Ti2In3FeO10 [P21, monoclinic], (100) facet, terminated by O over O and 2 O, from the bulk band edges | r2SCAN+U | surface ionization potential 6.7 eV
TiSn9O20 [C2/m], (11-1) surface, ending in 5 O over TiSn4, from the bulk band edges | HSE | surface ionization potential 9.1 eV
K2IrF6 (potassium hexafluoroiridate(IV)) [P-3m1, trigonal], (01-11) facet, terminated by 2 F over F, from the bulk band edges | r²SCAN | surface ionization potential 6.5 eV
GaGeS3 [P-31m, trigonal], (0001) facet | r2SCAN+rVV10 | surface ionization potential 6.3 eV
PdCs2I2Br4 [I4/mmm, tetragonal], (101) facet, terminated by I over I, from the bulk band edges | HSE | surface ionization potential 6.4 eV
α-aluminium phosphate, (01-12) facet | r²SCAN | surface ionization potential 8.3 eV
GaZn2PN4 [I-4, tetragonal], (100) facet, slab thickness = 4.5 Å | DFT-LDA | surface ionization potential 5.8 eV
InAsO4 (indium arsenate) [I41/a, tetragonal], (001) facet | r²SCAN | surface ionization potential 8.3 eV